DFT results

Within r²SCAN+rVV10, the lithium cerium antimonide LiCeSb2 in P4/nmm, no. 129 is found to have a saturation magnetisation μ_0M_s of 0.089 T.
YTi2Fe9 in R-3m was studied in r2SCAN, where its saturation magnetisation μ_0M_s equals 1.23 T and its P(E_F) equals -32 %.
Ni6PdCu5 intermetallic in Immm, no. 71 was studied in r2SCAN, where its saturation magnetisation μ_0M_s equals 0.28 T and its P(E_F) equals -65 %.
ScZr5Au6 intermetallic in Cm, no. 8 was studied in r2SCAN, where its saturation magnetisation μ_0M_s equals 0.060 T and its P(E_F) equals 10 %.
CsCd2F6 in P-31m was studied in r2SCAN, where its saturation magnetisation μ_0M_s equals 0.061 T and its P(E_F) equals -100 %.
Within r²SCAN+rVV10, spinel MnSe4Yb2 is found to have a saturation magnetisation μ_0M_s of 0.24 T and a P(E_F) of 25 %.
the potassium palladium fluoride KPdF6 in R-3m, no. 166 was studied in r2SCAN, where its saturation magnetisation μ_0M_s equals 0.10 T and its P(E_F) equals -100 %.
Within r2SCAN, TiW in P4/nmm is found to have a saturation magnetisation μ_0M_s of 0.26 T and a P(E_F) of 33 %.
the cesium chromium tin oxide CsCr2SnO8 in C2/m, no. 12 was studied in r²SCAN+U, where its saturation magnetisation μ_0M_s equals 0.056 T and its P(E_F) equals 100 %.
the barium plutonium nitride BaPuN2 in P63/mmc, no. 194 was studied in r2SCAN, where its saturation magnetisation μ_0M_s equals 0.65 T and its P(E_F) equals 100 %.
the gold neptunium nitride AuNpN in P4/nmm, no. 129 was studied in r2SCAN, where its saturation magnetisation μ_0M_s equals 0.64 T and its P(E_F) equals 89 %.
Within r2SCAN, U2Co2In intermetallic in P4/mbm, no. 127 is found to have a saturation magnetisation μ_0M_s of 0.39 T and a P(E_F) of 39 %.
Within r2SCAN, CoNi4Pt7 intermetallic in P-1, no. 2 is found to have a saturation magnetisation μ_0M_s of 0.58 T and a P(E_F) of -60 %.
Within r2SCAN, LuCu6O8 in Fm-3m is found to have a saturation magnetisation μ_0M_s of 0.056 T and a P(E_F) of 2 %.
Within r2SCAN, Fe14CoAl in Cmmm is found to have a saturation magnetisation μ_0M_s of 2.37 T and a P(E_F) of -37 %.
the lithium gallium uranium bromide LiGaUBr6 in P-31c, no. 163 was studied in r²SCAN+U, where its saturation magnetisation μ_0M_s equals 0.079 T.
the yttrium palladium sulfide Y4PdS2 in Cmcm, no. 63 was studied in r2SCAN, where its saturation magnetisation μ_0M_s equals 0.030 T and its P(E_F) equals -9 %.
CoCu2Al3 intermetallic in P4/mmm, no. 123 was studied in r2SCAN, where its saturation magnetisation μ_0M_s equals 0.11 T and its P(E_F) equals 26 %.
Br3I4TeV3 in P1, no. 1 was studied in r²SCAN+U+rVV10, where its saturation magnetisation μ_0M_s equals 0.21 T.
Within r²SCAN+U+rVV10, KPbVCl6 in P312 is found to have a saturation magnetisation μ_0M_s of 0.088 T.
Ba4GdO8Sb in Cmmm, no. 65 was studied in r2SCAN, where its saturation magnetisation μ_0M_s equals 0.34 T.
Ni3Ir2Ga3 intermetallic in Cmmm, no. 65 was studied in r2SCAN, where its saturation magnetisation μ_0M_s equals 0.085 T and its P(E_F) equals -28 %.
Within r²SCAN+U, O8S2V in P1, no. 1 is found to have a saturation magnetisation μ_0M_s of 0.083 T.
Within r2SCAN, Ti2VCo3 intermetallic in P-3m1, no. 164 is found to have a saturation magnetisation μ_0M_s of 0.61 T and a P(E_F) of 80 %.